{"compound": "CsTl₂CaCl₅", "space_group": "Immm", "method": "r2SCAN shifted to the HSE06 gap + SOC", "refractive index at 589 nm for light polarized along a": 1.84, "b-axis refractive index at 589 nm": 1.84, "index of refraction along c at a wavelength of 589 nm": 1.90}
{"compound": "a-SiO₂-Y₂O₃-Al₂O₃ (molar ratio 63.9:21.1:15)", "method": "r2SCAN+rVV10", "remark": "a learned potential made the glass", "Cahill–Pohl κ_min at 300 K [W/(m K)]": 1.1, "high-T Cahill-Watson-Pohl minimum thermal conductivity [W/(m K)]": 1.3, "v_L [km s⁻¹]": 5.92, "transverse sound velocity v_t [km s⁻¹]": 3.21}
{"compound": "LaGa2Ge2", "space_group": "I4/mmm", "method": "r2SCAN", "450 nm reflectance [%]": 65, "550 nm reflectance [%]": 64, "633 nm reflectance [%]": 66, "650 nm reflectance [%]": 66}
{"compound": "Ta₉VO₂₅", "space_group": "I4̄", "system": "oxygen vacancy, 8g site at (0.18, 0.78, 0.01), under growth conditions most favorable to the defect", "method": "r2SCAN with HSE06 band edges", "remark": "further charges may be stable", "formation energy in the +2 charge state with the Fermi level at the valence band maximum [eV]": -4.32, "formation energy in the +1 charge state with the Fermi level at the valence band maximum [eV]": -1.21}
{"compound": "RuIr₃O₈", "space_group": "Immm", "method": "TPSS", "electronic density of states near the Fermi level (within about 0.4 eV) [states/eV per atom]": 0.473}
{"compound": "WRu₃", "space_group": "Pm3̄m", "method": "r2SCAN", "real part of the dielectric function at 633 nm": -7.1, "ε″(633 nm)": 38}
{"compound": "MgZrIrAl", "space_group": "F-43m", "method": "r2SCAN", "band gap pressure coefficient [meV/GPa]": 16.5, "calculated derivative of the band gap with respect to ln V [eV]": -2.48, "calculated direct-gap volume deformation potential a_V [eV]": -2.22, "modulus of hydrostatic compression [GPa]": 150}
{"compound": "AgBi₅S₈", "space_group": "F4̄3m", "method": "r2SCAN and r2SCAN+rVV10", "remark": "signs depend on the cell's orientation", "41 component of the linear electro-optic tensor r [pm/V]": -2.54}
{"compound": "Al₃BN₄", "space_group": "P4̄3m", "system": "biaxial ε_∥ = +1%, (110) plane", "method": "PBEsol", "volume per atom [Å3/atom]": 9}
{"compound": "Cs₅SiP₃", "space_group": "Pnma", "method": "r2SCAN+rVV10", "remark": "without LO-TO splitting", "ω_max(Γ) [cm-1]": 521}
{"compound": "Sn₂TeSe₆", "space_group": "C2/m", "system": "tin self-interstitial, in the growth limit that most favours this defect", "method": "r2SCAN+rVV10 with HSE06 band edges", "formation energy in the +2 charge state with the Fermi level at the valence band maximum [eV]": 0.29, "formation energy in the +1 charge state with the Fermi level at the valence band maximum [eV]": 0.85, "formation energy in the 0 charge state with the Fermi level at the valence band maximum [eV]": 1.44}
{"compound": "Sr₆Rh₂Au", "space_group": "P3̄1m", "method": "r2SCAN", "bare plasma frequency ω_pl [eV]": 2.15, "rms band velocity at the Fermi level [×10⁵ m/s]": 3.34, "product of electrical resistivity ρ and carrier mean free path λ [×10⁻¹⁶ Ω m²]": 38.5, "minimum plasma frequency [eV]": 2.06, "maximum plasma frequency [eV]": 2.19, "electrical resistivity times electron mean free path (ρ·λ) for transport along the best axis [×10⁻¹⁶ Ω m²]": 38.2}
{"compound": "Ho5SbTe5", "space_group": "C2/m", "method": "r2SCAN+rVV10", "G-modulus [GPa]": 35, "Young's modulus [GPa]": 88}
{"compound": "NaLi₂MoF₆", "space_group": "R3̄", "method": "r2SCAN+D3(BJ)", "largest on-site spin moment [μB]": 1.986}
{"compound": "Sc₂TaRu₃ (110) surface", "space_group": "Cmmm", "system": "top layer half a layer of Sc, then Ru and Sc and, on the other side, top layer half a layer of Sc, then Ru and Ta", "method": "r2SCAN", "average surface formation energy [J m⁻²]": 2.59, "average isotropic surface stress (positive = tensile) [N/m]": 1.3}
{"compound": "a-Si₀.₂₂C₀.₄₆H₀.₃₂ (mass density 2.333 g cm⁻³)", "method": "r2SCAN+rVV10", "remark": "a learned potential made the glass", "harmonic specific heat at 500 K [J/g·K]": 1.29, "harmonic specific heat at 600 K [J/g·K]": 1.43}
{"compound": "monolayer ZrSe2 on HfSiS", "method": "r2SCAN+rVV10", "energy per unit area to separate the interface into unrelaxed slabs [J m⁻²]": 0.274, "interface distance d [Å]": 3.283, "WF of the contact [eV]": 4.736, "vacuum level shift on adding the 2D layer [eV]": 0.461}
{"compound": "NaFeInF6", "space_group": "P42nm", "method": "r2SCAN+U", "electric field gradient V_zz at In [×10²¹ V/m²]": 5.63, "EFG asymmetry parameter η at the In site": 0.04, "absolute value of eQV_zz/h at the indium nucleus [MHz]": 105, "highest ν_NQR(In) [MHz]": 17.5}
{"compound": "Pd₃PtAg₂S₆", "space_group": "P3̄m1", "method": "MACE-MPA-0 (machine-learned potential)", "formation energy per atom [eV atom⁻¹]": -0.3}
{"compound": "Cd₃Te₂Se", "space_group": "Cc", "system": "selenium-on-cadmium antisite defect, 4a position with (x, y, z) = (0.0, 0.24, 0.52)", "method": "DD-RSH-CAM", "remark": "further charges may be stable", "ε(2+/+) − E_v [eV]": 0.19, "E_c − ε(2+/+) [eV]": 1.68, "ε(+/0) − E_v [eV]": 0.43, "E_c − ε(+/0) [eV]": 1.44, "ε(0/2−) − E_v [eV]": 1.57, "E_c − ε(0/2−) [eV]": 0.31}
{"compound": "Pd5Ge", "space_group": "C2/m", "method": "r2SCAN, from the Fermi surface", "mean intraband plasma frequency [eV]": 3.57}
{"compound": "FeCo₇", "space_group": "P4/mmm", "method": "r2SCAN", "electric field gradient V_zz at Fe [×10²¹ V/m²]": 0.01}
{"compound": "Mg3PdGa", "space_group": "Pmmn", "method": "r2SCAN", "volume per atom [Å3/atom]": 19}
{"compound": "CuInSiS₄", "space_group": "I4̄", "method": "r2SCAN", "mean on-site force constant Φ_ii of Cu [N/m]": 61, "mean on-site force constant Φ_ii of In [N/m]": 154, "mean on-site force constant Φ_ii of Si [N/m]": 299, "mean on-site force constant Φ_ii of S [N/m]": 162}
{"compound": "Mg6Sn5Bi", "space_group": "Immm", "method": "r2SCAN", "interband ε_2 at 0.5 eV": 82, "interband ε_2 at 0.75 eV": 24, "interband ε_2 at 1 eV": 11, "interband ε_2 at 1.25 eV": 6.2, "interband ε_2 at 1.5 eV": 4.7, "interband ε_2 at 2 eV": 11}
{"compound": "CaBi (110) surface", "space_group": "P4/mmm", "system": "10.5 Å thick layer", "method": "LDA", "remark": "doubtful", "electronic density of states near the Fermi level (within about 0.2 eV) [states/eV per atom]": 0.326}
{"compound": "Ti₅C₄N", "space_group": "R3̄m", "method": "r2SCAN", "K_0 [GPa]": 269}
{"compound": "Cs₂FeCr(CN)₆", "space_group": "Fm3̄m", "method": "r2SCAN", "volume per atom [Å3/atom]": 16}
{"compound": "Rb2TlVSe4", "space_group": "I-42m", "method": "r2SCAN+rVV10", "calculated smallest direct gap including spin–orbit coupling (SOC) [eV]": 1.58}
{"compound": "Ga4PAsSb2", "space_group": "Pmm2", "method": "HSE06", "lowest zone-center optical phonon frequency (negative if imaginary) [cm-1]": 53.76}
{"compound": "Pb₃HgSe₂Te₂", "space_group": "P3m1", "method": "rev-vdW-DF2", "remark": "without LO-TO splitting", "ω_max(Γ) [cm-1]": 155}
{"compound": "Al₃O₃(PO₄)", "space_group": "R3m", "system": "(112̄3) surface plane", "method": "r2SCAN", "surface energy σ [J m⁻²]": 1.8}